Simulation summary

NaAuPo in Pnma / r2SCAN+rVV10 / energy above hull: 56 meV/atom / cohesive energy: 2.89 eV/atom / density: 8.01 g/cm³ / formation energy with spin-orbit coupling: -0.361 eV/atom
Rb6MgS4 in P6_3mc / r2SCAN+rVV10 / energy above hull: 0.0 meV/atom / cohesive energy: 3.12 eV/atom / density: 3.07 g/cm³
CuCoMnO4 in C222_1 / r2SCAN+U / energy above hull: 24 meV/atom / density: 5.57 g/cm³
CdH10C8O12 in P-1 / r2SCAN+rVV10 / energy above hull: 201 meV/atom / cohesive energy: 4.72 eV/atom / density: 2.33 g/cm³
perovskite LuGaO3 in Pnma / r²SCAN / energy above hull: 35 meV/atom / cohesive energy: 6.11 eV/atom / density: 9.12 g/cm³ [measured: LuGaO3 (phase not stated): density 8.8 g/cm³]
AgFe(CO3)2 in R-3 / r2SCAN+U / energy above hull: 0.0 meV/atom / density: 4.34 g/cm³
La2(HPO3)3·H2O in C2/c / r²SCAN / energy above hull: 31 meV/atom / cohesive energy: 5.18 eV/atom / density: 3.66 g/cm³
farringtonite-type Co3(PO4)2 / r2SCAN+U / energy above hull: 0.0 meV/atom / density: 3.80 g/cm³ [measured: density 3.8 g/cm³ (monoclinic)]
Na3Mg2NpO6 in C2/m / r2SCAN+U / energy above hull: 44 meV/atom / density: 5.28 g/cm³
Sr2Ti4O9F2 in C2/m / r²SCAN / energy above hull: 2 meV/atom / cohesive energy: 6.44 eV/atom / density: 4.36 g/cm³
Th3PuN6 in P-1 / r²SCAN / energy above hull: 11 meV/atom / cohesive energy: 6.59 eV/atom / density: 9.96 g/cm³ / formation energy with spin-orbit coupling: -1.656 eV/atom
Li2Sn3(P2O7)2 in P-1 / r²SCAN / energy above hull: 63 meV/atom / cohesive energy: 5.01 eV/atom / density: 3.69 g/cm³ / formation energy with spin-orbit coupling: -2.130 eV/atom
K2PtRh2O6 in C2/m / r²SCAN / energy above hull: 0.0 meV/atom / cohesive energy: 4.39 eV/atom / density: 6.34 g/cm³ / formation energy with spin-orbit coupling: -1.187 eV/atom
CoSc7Cl12 in R-3 / r²SCAN / energy above hull: 0.0 meV/atom / cohesive energy: 4.50 eV/atom / density: 2.84 g/cm³
RbTiI3 in P1 / r2SCAN+U+rVV10 / energy above hull: 0.0 meV/atom / density: 4.38 g/cm³ / formation energy with spin-orbit coupling: -1.283 eV/atom
BaLa2NiO5 in Immm / r2SCAN+U / energy above hull: 0.0 meV/atom / density: 6.61 g/cm³
BaSrAu in I4mm / r2SCAN+rVV10 / energy above hull: 26 meV/atom / cohesive energy: 3.18 eV/atom / density: 6.19 g/cm³ / formation energy with spin-orbit coupling: -0.518 eV/atom
NaBC4O8 in Cmcm / r²SCAN / energy above hull: 82 meV/atom / cohesive energy: 5.84 eV/atom / density: 2.15 g/cm³
Fr3Ce(PO4)2 in P-3m1 / r2SCAN+U / energy above hull: 0.0 meV/atom / density: 6.13 g/cm³
Zn2MnI6 in C2/m / r2SCAN+U+rVV10 / energy above hull: 41 meV/atom / density: 4.91 g/cm³ / formation energy with spin-orbit coupling: -0.674 eV/atom
ordered SnI0.5Br1.5 in C2/m / r2SCAN+rVV10 / energy above hull: 34 meV/atom / cohesive energy: 2.87 eV/atom / density: 4.81 g/cm³ / formation energy with spin-orbit coupling: -0.712 eV/atom
BaCuMgF7 in P21/c / r²SCAN / energy above hull: 0.0 meV/atom / cohesive energy: 4.50 eV/atom / density: 4.69 g/cm³
C18H10FeN4 in P-1 / r2SCAN+rVV10 / energy above hull: 375 meV/atom / cohesive energy: 5.42 eV/atom / density: 1.59 g/cm³
Gd3WO6(BO3) in P6_3 / r²SCAN / energy above hull: 0.0 meV/atom / cohesive energy: 6.97 eV/atom / density: 7.84 g/cm³ / formation energy with spin-orbit coupling: -3.269 eV/atom